1. tarbuttite (HZn₂PO₅): SevenNet-0 (machine-learned potential) formation energy -1.78 eV per atom
2. CrB4 (Pnnm): RPA@PBEsol (remark: doubtful: it includes the strain energy of another functional's geometry) formation energy -0.27 eV per atom
3. Ac-Rh compound Ac₅Rh₂ (C2/c): r2SCAN formation energy -0.50 eV per atom
4. Cu₂MgSe₂ (copper magnesium selenide) (P2₁): r2SCAN formation energy -0.58 eV per atom
5. Ba₃Cu₂F₁₂ (barium copper fluoride) (Pnnm): r2SCAN formation energy -3.08 eV per atom
6. Pb₂SnCdSe₄ (lead tin cadmium selenide) (Pm): MACE-MPA-0 (machine-learned potential) formation energy -0.44 eV per atom
7. ordered Zr₀.₂₅Ti₀.₇₅Zn (P4mm): HSE06 (remark: doubtful: it includes the strain energy of another functional's geometry) formation energy -0.13 eV per atom
8. Ca2RhAlO6 (C2/m): vdW-DF2 (remark: doubtful: it includes the strain energy of another functional's geometry) formation energy -2.54 eV per atom
9. Sr₃OTe₂ (P3̄m1): LDA formation energy -1.99 eV per atom
10. LiMnVF₆ (lithium manganese vanadium fluoride) (P4₂nm): r2SCAN+U formation energy -3.13 eV per atom
11. C₁₃H₁₆Br₂Zr (P1̄): r2SCAN+rVV10 formation energy -0.20 eV per atom
12. Cs₅H₄F (C2/m): HSE06 formation energy -0.69 eV per atom
13. YZrIrO₆ (yttrium zirconium iridium oxide) (P2₁/c): r2SCAN formation energy -2.64 eV per atom
14. Sr₃(BO₃)₂ (R3̄c): r2SCAN formation energy -3.10 eV per atom
15. SrLiTeF (P4/nmm): mBEEF formation energy -2.52 eV per atom
16. Ca2AsH (P4/nmm): PET-OMat-S (machine-learned potential) formation energy -0.94 eV per atom